[PBEsol] HfCuSn [P31m], Au substituting for Cu, 1 in 9: DOS near E_F (about ±0.4 eV) = 0.464 states/eV per atom